Formula; Space group; System; Theory; Electronic heat capacity coefficient γ [mJ/(mol K²)]; observed
tetragonal SrNi₂Ga₂; P4/nmm; -; PBEsol+DMFT; 8.765; -
Co2AgSb4; C2/m; -; PBEsol+DMFT; 8.043; -
orthorhombic NbRu₂Al₆; Fmmm; -; PBEsol+DMFT; 28.125; -
LaNb2Al4; I4/mmm; -; PBEsol+DMFT; 14.917; -
Rh3Sn; P63/mmc; -; PBEsol+DMFT; 10.092; -
gamma′-trinickel aluminide (Ni3Al); -; -; PBEsol+DMFT; 20.984; Sommerfeld coefficient 10.74 ×10⁻⁴ k_B/K per atom for Ni3Al (Cu3Au type, zero field, fit with T^2 ln T spin-fluctuation term, heat capacity)
tetragonal dinickel boride (Ni2B); I4/mcm; -; PBEsol+DMFT; 5.535; -
tetragonal Mg₂La₂Pd; I4/mmm; -; PBEsol+DMFT; 9.205; -
orthorhombic HfNb₂TiO₈; Cmm2; -; PBEsol+DMFT; 73.32; -
tetragonal ZrNbTi₂V₂Ru₂; P4̄m2; -; PBEsol+DMFT; 65.704; -
TiAg; Pmma; -2.4% biaxial strain in the (010) plane; PBEsol+DMFT; 15.878; -
hexagonal CaCo₃CuB; P6/mmm; (0001) in-plane biaxial strain of +0.75%; PBEsol+DMFT; 44.358; -
monoclinic NbMoAl₆; C2/m; -; PBEsol+DMFT; 17.856; -
IrCo2Al; P4/mmm; (110) surface, 3.7 Å film; PBEsol+DMFT; 37.504; -
tetragonal vanadium monoxide (VO); P4/nmm; -; PBEsol+DMFT; 5.540; -
rhombohedral BaZn₂Ni; R3m; -; PBEsol+DMFT; 7.372; -